Computed values

Task: estimate the r2SCAN meta-GGA result for Sn2Ge3Pb3 (space group P3m1).
Answer: volume of the unit cell 262.2 Å³ and number of atoms in the cell 8

Task: estimate the DFT-LDA result for GePdS4 (space group P2/m).
Answer: volume of the unit cell 111.3 Å³ and number of atoms in the cell 6

Task: estimate the DFT (PBEsol) result for CaZn2N2 (calcium zinc nitride) (space group P-3m1).
Answer: volume of the unit cell 60.30 Å³, number of formula units Z 1 and volume per atom 12.06 Å³

Q: What does r2SCAN+rVV10 give for C14H9Cl2N3O3S (space group P-1)?
A: The volume of the unit cell (Z = 2) is 714.2 Å³.

Q: What does r2SCAN meta-GGA give for Nb2Pd intermetallic (space group Fmmm)?
A: The volume of the unit cell (12 atoms) is 201.2 Å³ and the volume per atom is 16.77 Å³.

Q: What does r2SCAN+rVV10 give for NiAl intermetallic (space group P-3m1)?
A: The volume of the unit cell is 50.00 Å³ and the number of atoms in the cell is 4.

Q: What does r2SCAN meta-GGA give for SrF2 (space group Amm2)?
A: The volume of the unit cell is 614.0 Å³, the number of atoms in the cell is 42 and the volume per atom is 14.62 Å³.

Q: What does r2SCAN+U, at 300 K with vibrations give for garnet-type Al2Co3O12Si3?
A: The volume of the unit cell (160 atoms) is 1526 Å³ and the volume per atom is 9.540 Å³.

Q: What does r2SCAN meta-GGA give for Hg2Mg2Se3Te (space group Cm)?
A: The volume of the unit cell (16 atoms) is 470.8 Å³.

Task: estimate the TM result for Ba2SrCaTe4 (barium strontium calcium telluride) (space group P2/m).
Answer: volume of the unit cell (8 atoms) 306.8 Å³ and volume per atom 38.36 Å³

Q: What does PET-OMat-S (machine-learned potential) give for LiYTe2 (lithium yttrium telluride) (space group R-3m)?
A: The volume of the unit cell (hexagonal axes, 12 atoms) is 346.0 Å³.

Task: estimate the DFT-LDA result for C3Ge2Si3 (space group Fmm2).
Answer: volume of the unit cell (Z = 4) 418.3 Å³ and volume per atom 13.07 Å³